α-molybdenum disilicide [I4/mmm] / r2SCAN / relative increase in electrical resistivity with temperature at room temperature: 0.43 % per K / specific electrical resistance at 77 K: 1.0 micro-ohm cm / ρ$_{wire}$ (8 nm, 300 K, best of three axes): 27 micro-ohm cm / current-weighted electron mean free path at room temperature: 42 nm / Drude momentum relaxation time at room temperature: 63 fs / κ$_e$ (Wiedemann–Franz, 300 K): 50 W/m·K
hexagonal Rh$_3$CaB$_2$ [P6/mmm] / r2SCAN / relative increase in electrical resistivity with temperature at room temperature: 0.42 % per K / specific electrical resistance at 77 K: 1.1 micro-ohm cm / ρ$_{wire}$ (8 nm, 300 K, best of three axes): 24 micro-ohm cm / current-weighted electron mean free path at room temperature: 27 nm / Drude momentum relaxation time at room temperature: 36 fs / κ$_e$ (Wiedemann–Franz, 300 K): 78 W/m·K
tetragonal SnNi$_2$Tm$_2$ [P4/mbm] / r2SCAN / relative increase in electrical resistivity with temperature at room temperature: 0.35 % per K / specific electrical resistance at 77 K: 4.9 micro-ohm cm / ρ$_{wire}$ (8 nm, 300 K, best of three axes): 20 micro-ohm cm / current-weighted electron mean free path at room temperature: 6.0 nm / Drude momentum relaxation time at room temperature: 10 fs / κ$_e$ (Wiedemann–Franz, 300 K): 29 W/m·K
Ti4PdZn [P4/mmm] / r2SCAN / relative increase in electrical resistivity with temperature at room temperature: 0.37 % per K / specific electrical resistance at 77 K: 5.5 micro-ohm cm / ρ$_{wire}$ (8 nm, 300 K, best of three axes): 42 micro-ohm cm / current-weighted electron mean free path at room temperature: 3.8 nm / Drude momentum relaxation time at room temperature: 10 fs / κ$_e$ (Wiedemann–Franz, 300 K): 20 W/m·K
MoSi2-type ZnTi$_2$ / r2SCAN / relative increase in electrical resistivity with temperature at room temperature: 0.37 % per K / specific electrical resistance at 77 K: 6.5 micro-ohm cm / ρ$_{wire}$ (8 nm, 300 K, best of three axes): 53 micro-ohm cm / current-weighted electron mean free path at room temperature: 2.7 nm / Drude momentum relaxation time at room temperature: 7.1 fs / κ$_e$ (Wiedemann–Franz, 300 K): 16 W/m·K
orthorhombic PdScY [Pnma] / r2SCAN / relative increase in electrical resistivity with temperature at room temperature: 0.35 % per K / specific electrical resistance at 77 K: 22 micro-ohm cm / ρ$_{wire}$ (8 nm, 300 K, best of three axes): 90 micro-ohm cm / current-weighted electron mean free path at room temperature: 2.1 nm / Drude momentum relaxation time at room temperature: 8.8 fs / κ$_e$ (Wiedemann–Franz, 300 K): 6.4 W/m·K
monoclinic Zr$_7$As$_4$ [C2/m] / PBEsol / relative increase in electrical resistivity with temperature at room temperature: 0.36 % per K / specific electrical resistance at 77 K: 18 micro-ohm cm / ρ$_{wire}$ (8 nm, 300 K, best of three axes): 92 micro-ohm cm / current-weighted electron mean free path at room temperature: 2.6 nm / Drude momentum relaxation time at room temperature: 9.8 fs / κ$_e$ (Wiedemann–Franz, 300 K): 6.3 W/m·K
tetragonal Cu$_2$LiP$_2$ [I4/mmm] / r2SCAN / relative increase in electrical resistivity with temperature at room temperature: 0.38 % per K / specific electrical resistance at 77 K: 1.4 micro-ohm cm / ρ$_{wire}$ (8 nm, 300 K, best of three axes): 27 micro-ohm cm / current-weighted electron mean free path at room temperature: 18 nm / Drude momentum relaxation time at room temperature: 20 fs / κ$_e$ (Wiedemann–Franz, 300 K): 73 W/m·K
hexagonal GaZnEr [P6$_3$mc] / r2SCAN / relative increase in electrical resistivity with temperature at room temperature: 0.36 % per K / specific electrical resistance at 77 K: 2.9 micro-ohm cm / ρ$_{wire}$ (8 nm, 300 K, best of three axes): 42 micro-ohm cm / current-weighted electron mean free path at room temperature: 29 nm / Drude momentum relaxation time at room temperature: 41 fs / κ$_e$ (Wiedemann–Franz, 300 K): 43 W/m·K
hexagonal Sc$_4$C$_2$SbSe [P-6m2] / PBEsol + SOC / relative increase in electrical resistivity with temperature at room temperature: 0.35 % per K / specific electrical resistance at 77 K: 13 micro-ohm cm / ρ$_{wire}$ (8 nm, 300 K, best of three axes): 61 micro-ohm cm / current-weighted electron mean free path at room temperature: 7.1 nm / Drude momentum relaxation time at room temperature: 7.9 fs / κ$_e$ (Wiedemann–Franz, 300 K): 12 W/m·K
tetragonal WTa$_3$ [P4/mmm] / r2SCAN / relative increase in electrical resistivity with temperature at room temperature: 0.35 % per K / specific electrical resistance at 77 K: 1.9 micro-ohm cm / ρ$_{wire}$ (8 nm, 300 K, best of three axes): 17 micro-ohm cm / current-weighted electron mean free path at room temperature: 5.4 nm / Drude momentum relaxation time at room temperature: 6.6 fs / κ$_e$ (Wiedemann–Franz, 300 K): 66 W/m·K